Q: What does r2SCAN give for O7 P2 Pt1 Sr1 (Imma, no. 74)?
A: The compression modulus is 72 GPa.

Q: What does HSE06 give for C8H16N2O12Se2V2 (P-1, no. 2)?
A: The maximum absolute local magnetic moment on V (atomic-sphere integration) is 0.70 Bohr magnetons and the maximum absolute local magnetic moment on O (atomic-sphere integration) is 0.11 Bohr magnetons.

Q: What does DD-RSH-CAM give for In on Ti's site in rutile TiO2 (P42/mnm) (remark: further charges may be stable)?
A: The charge-state transition level (0/-1) referenced to the VBM is 0.86 eV and the charge-state transition level (0/-1) under the CBM is 3.21 eV.

Q: What does r2SCAN give for As1 C1 Hf1 Nb1 (P-3m1, no. 164)?
A: The N(EF) including spin-orbit coupling is 0.16 per eV per atom.

Q: What does G0W0@r2SCAN give for Al2 As2 Ca1 (P6_3/mmc, no. 194) (start: r²SCAN, carriers: holes)?
A: The assured hole DOS mass mdh from single-shot GW is 0.36 mₑ.

Q: What does r2SCAN + SOC give for ordered SnTe0.2Se0.8 (C2/m, no. 12) (remark: The undoped crystal's own electrons and holes change the coefficient by 10 μV/K or more up to 10¹⁸ per cm³ at 300 K, up to 10¹⁹ at 600 K and up to 10²⁰ at 900 K, and the second set's often at heavier doping and lower temperature too. Those values, of which some even have their sign reversed, hang on the gap, and on giving electrons and holes the same relaxation time. r2SCAN usually makes a gap too narrow. HSE06 gives these bands a gap of 0.14 eV)?
A: The intrinsic σ/τ along the most conductive axis at 300 K is 0.37 ×10¹⁸ per Ω m s, the intrinsic σ/τ along the most conductive axis at 600 K is 3.8 ×10¹⁸ per Ω m s, the intrinsic σ/τ along the most conductive axis at 900 K is 10 ×10¹⁸ per Ω m s, the second-largest principal value of intrinsic σ/τ at 300 K is 0.34 ×10¹⁸ per Ω m s, the second-largest principal value of intrinsic σ/τ at 600 K is 3.6 ×10¹⁸ per Ω m s and the second-largest principal value of intrinsic σ/τ at 900 K is 10 ×10¹⁸ per Ω m s.

Q: What does r2SCAN give for Cr3Si-type Nb3Sb?
A: The D(EF) is 0.33 per eV per atom.

Task: estimate the r2SCAN result for Al2 Nb6 Ni1 (P-62m, no. 189).
Answer: distance between the nearest niobium and nickel atoms 2.49 angstrom and distance between the nearest niobium and aluminum atoms 2.73 angstrom

Q: What does HSE06 give for lanthanum hopping between interstitial positions in bixbyite Y2O3 (Ia-3, no. 206) (3+ charge state)?
A: The 3D migration barrier is 1.86 eV.

Task: estimate the r2SCAN result for Pd8 Pt1 V2 (C2/m, no. 12).
Answer: magnetic moment 0.3 Bohr magnetons per atom

Q: What does MEAM (force field) give for Co3 Fe3 Mn1 (Fmm2, no. 42) (+2.4% [010] uniaxial strain)?
A: The average volume per atom is 12 Å3/atom.

Task: estimate the r2SCAN result for ordered In0.8Al0.2As (I-4m2, no. 119).
Answer: lattice parameter a 4.256 angstrom, unit cell dimension c 30.09 angstrom, mass density 5.244 g/cc and average nearest-neighbor distance 2.592 angstrom